Calculated properties

According to r2SCAN+rVV10, R-3m BaGeF6 (11-20) on P4_2/mnm MgF2 (100) has an interface separation energy of 0.350 J m-2, a shortest interatomic distance across the interface of 2.16 angstrom and an interface dipole (ID) of -0.529 eV.

According to r2SCAN+rVV10, Fm-3m MgS(100) on I4/mmm Ca2ZnN2(001) has an interface separation energy of 1.31 J m-2, a shortest interatomic distance across the interface of 2.42 angstrom and an interface dipole (ID) of 3.26 eV.

At the r2SCAN+rVV10 level, Pnma Sb2Se3(100) on P63/mmc LiO(10-10) shows an interface separation energy of 0.184 J m-2, a shortest interatomic distance across the interface of 2.47 angstrom and an interface dipole (ID) of 0.679 eV.

At the r2SCAN+rVV10 level, P4/nmm PbBrF (001) on F-43m GaAs (100), lattice match 2 shows an interface separation energy of 0.383 J m-2, a shortest interatomic distance across the interface of 3.11 angstrom and an interface dipole (ID) of -0.149 eV.

At the r2SCAN+rVV10 level, P-6m2 ZrTe (11-20) on P6_3/mmc Ti (0001) shows an interface separation energy of 2.83 J m-2, a shortest interatomic distance across the interface of 2.67 angstrom and a work function difference (ZrTe minus Ti) of -1.00 eV.

At the r2SCAN+rVV10 level, P4_2/nmc HgI2 (001) on R-3c MgCO3 (10-14) shows an interface separation energy of 0.25 J m-2, a shortest interatomic distance across the interface of 3.33 angstrom and an interface dipole (ID) of -0.36 eV.

At the r2SCAN+rVV10 level, C2/m TaTe2 (20-1) on Fm-3m TaN (100) shows an interface separation energy of 1.39 J m-2, a shortest interatomic distance across the interface of 2.83 angstrom and a work function difference (TaTe2 minus TaN) of 1.83 eV.

According to r2SCAN+rVV10, Fm-3m Al(110) on Fm-3m Co2FeGa(111), fit 4 has an interface separation energy of 4.41 J m-2, a shortest interatomic distance across the interface of 2.29 angstrom and a work function difference (Al minus Co2FeGa) of -0.0280 eV.